Q: What does DFT-r2SCAN give for Hf24Si7PoO64 in P-42m?
A: The unit cell volume is 1026 Å³ and the number of atoms in the cell is 96.

Q: What does DFT-r2SCAN give for HgZnO2 in R-3m?
A: The volume of the conventional unit cell (hexagonal axes) is 161.4 Å³ and the number of formula units Z is 3.

Q: What does DFT-PBEsol give for Sr2CaBN3 in P4/mmm?
A: The unit cell volume is 113.4 Å³ and the number of atoms in the cell is 7.

Task: estimate the r2SCAN+rVV10 result for Bi4TeS5 in Pnma.
Answer: unit-cell volume 1090 Å³, number of atoms in the cell 40 and volume per atom 27.25 Å³

Task: estimate the DFT-r2SCAN result for LiOsB in Fddd.
Answer: unit cell volume (48 atoms) 587.5 Å³

Q: What does PET-OMat-S (machine-learned potential) give for MgTlBiCl6 in P312?
A: The unit-cell volume is 291.9 Å³, the number of atoms in the cell is 9 and the volume per atom is 32.43 Å³.

Q: What does DFT-r2SCAN give for AgAl3As2Te2 in P-4m2?
A: The cell volume is 212.7 Å³ and the number of atoms in the cell is 8.

Task: estimate the r2SCAN+rVV10 result for HgCN2 in P21/c.
Answer: unit cell volume 241.0 Å³ and number of atoms in the cell 16

Q: What does PET-MAD-S 1.6 (machine-learned potential) give for cubic perovskite CsSrF3?
A: The volume of the conventional unit cell is 108.1 Å³ and the number of atoms in the cell is 5.

Q: What does DFT-r2SCAN give for La3Mg5 in Cmmm?
A: The volume of the unit cell (16 atoms) is 475.0 Å³.

Task: estimate the DFT-PBEsol result for Ti2SiGe in Pmmm.
Answer: conventional cell volume (4 atoms) 59.41 Å³

Task: estimate the DFT-r2SCAN result for MoFe4Ir7 in R3m.
Answer: unit cell volume (hexagonal axes, 36 atoms) 494.3 Å³ and volume per atom 13.73 Å³

Q: What does r2SCAN+U give for cubic quadruple perovskite SrMn7O12?
A: The unit cell volume (40 atoms) is 409.6 Å³.

Task: estimate the DFT-r2SCAN result for Nb6Mo5Co in Immm.
Answer: cell volume V 390.9 Å³ and number of formula units Z 2

Q: What does DFT-r2SCAN give for Ca5VP4 in P3m1?
A: The cell volume is 539.8 Å³ and the number of formula units Z is 2.

Q: What does PET-OMat-S (machine-learned potential) give for TiNi6Ge3Si3 in P-6m2?
A: The volume of the conventional unit cell is 164.7 Å³ and the number of formula units Z is 1.

Q: What does PET-OMat-S (machine-learned potential) give for Ga7NP3Sb3 in R3m?
A: The volume of the conventional unit cell (hexagonal axes) is 977.7 Å³ and the number of atoms in the cell is 42.

Task: estimate the DFT-r2SCAN result for LaPtGe2 in Immm.
Answer: unit-cell volume (32 atoms) 668.2 Å³ and volume per atom 20.88 Å³

Q: What does PET-OMat-S (machine-learned potential) give for TiCoFe4 in F-43m?
A: The unit cell volume (24 atoms) is 290.0 Å³.

Task: estimate the GFN1-xTB (tight binding) result for zinc-blende GaAs.
Answer: unit-cell volume (Z = 4) 192.6 Å³ and volume per atom 24.08 Å³

Task: estimate the DFT (LDA) result for Ti3InB in Pm-3m.
Answer: unit cell volume (Z = 1) 76.51 Å³

Task: estimate the MS2 result for Cd6S2SeTe3 in Cm.
Answer: volume of the conventional unit cell 726.0 Å³ and number of atoms in the cell 24

Task: estimate the DFT-r2SCAN result for V4W3Al in Pmmm.
Answer: unit-cell volume 115.1 Å³ and number of atoms in the cell 8

Task: estimate the DFT-r2SCAN result for antifluorite K2Se in Fm-3m.
Answer: unit-cell volume (12 atoms) 453.4 Å³